Simulation summary

- K4Sn2Ge2As2SbP (space group Pm), 2 + 2 superlattice: r²SCAN conduction-band effective mass 0.25 mₑ
- ordered Hf4.5Ti0.5In (space group P4/mmm, #123): r²SCAN ΔEf -0.10 eV per atom
- NbV2W9 (space group Immm), +1.8% shear strain between [010] and [001]: r²SCAN average nearest-neighbor distance 2.684 angstrom, shortest W–neighbor distance in the first coordination shell 2.663 angstrom, largest W–ligand distance in the first coordination shell 3.208 angstrom
- SiSe2 (space group P-3m1, #164): vdW-DF-cx lowest optical phonon frequency at Γ (imaginary shown as negative) 129.0 cm^-1